First-principles data

Compound  Symmetry  System  Functional  Remark  Result
PtSnTiS6  R3, no. 146  biaxially strained by -2.4% in the (0001) plane  SevenNet-0+D3(BJ) (machine-learned potential)  doubtful: it relaxed to a cell whose proportions differ from the given one's by over 8%  lowest Γ-point phonon frequency excluding acoustic modes (imaginary reported as negative) 55.71 cm⁻¹
AlBN2  P-4m2, no. 115  -  PET-MAD-S 1.6 (machine-learned potential)  -  direction-averaged lattice contribution to the thermal conductivity at 300 K 101.1 W/(m·K); κL perpendicular to c at 300 K 108.8 W/(m·K); κph ∥ c at 300 K 85.63 W/(m·K); lattice thermal conductivity (κxx + κyy + κzz)/3 at 300 K with one isotope per element 103.5 W/(m·K)
BaBiO3 (barium bismuthate)  R-3, no. 148  -  r2SCAN  -  Vzz(Ba) 4.38 ×10²¹ V/m²; asymmetry parameter of the electric field gradient at Ba 0.00; Ba quadrupolar coupling magnitude 25.0 MHz; highest Ba NQR frequency 12.5 MHz; asymmetry parameter of the electric field gradient at Bi 0.00
ScBi2O4Cl  P4/mmm, no. 123  -  r2SCAN  -  Vzz(Bi) -30.3 ×10²¹ V/m²; asymmetry parameter of the electric field gradient at Bi 0.00; Bi quadrupolar coupling magnitude 310 MHz; highest Bi NQR frequency 51.6 MHz; Vzz(Sc) 0.072 ×10²¹ V/m²; asymmetry parameter of the electric field gradient at Sc 0.00
PbTl4Cl6  R-3c, no. 167  -  r²SCAN+rVV10  -  mean net atomic charge of Tl from Bader analysis 0.75 e; mean net atomic charge of Pb from Bader analysis 1.27 e; mean net atomic charge of Cl from Bader analysis -0.71 e
BaAu2GeSe3S  P1  -  GW (G0W0 from r²SCAN)  -  calculated Eg^dir 1.63 eV; Z_VBM 0.78; quasiparticle residue at the bottom of the conduction band 0.80; calculated band gap including spin-orbit coupling 1.57 eV
SnSrTeO6  P312, no. 149  (2-1-12)-oriented surface  r2SCAN  -  surface formation energy 1.08 J/m²
PdVTa4  Amm2, no. 38  -  rSCAN  -  DOS near EF (about ±0.2 eV) 0.840 states/eV per atom